DFT results

With r²SCAN, we obtain for BaSr5Pt3 [P2/m, #10] a volume of 38.6 Å^3/atom.

Calculations on SrCd2F6 [C2/m, #12] with r²SCAN yield a volume of 17.3 Å^3/atom.

With r²SCAN, we obtain for NiMnO3 [P-1, #2] a volume of 9.6 Å^3/atom.

With r2SCAN+U, we obtain for RbK2CrF6 [P21/c, #14] a volume of 17.1 Å^3/atom.

With r2SCAN+rVV10, we obtain for AuGe2Te2 [C2/c, #15] a volume of 25.7 Å^3/atom.

Calculations on CsGe3P3 [C2/m] with r2SCAN+rVV10 yield a volume of 25.7 Å^3/atom.

Calculations on Mg4Ga2Bi [I-4m2] with r²SCAN yield a volume of 23.0 Å^3/atom.

Calculations on Hg3STeSe [Cc] with LDA yield a volume of 28.7 Å^3/atom.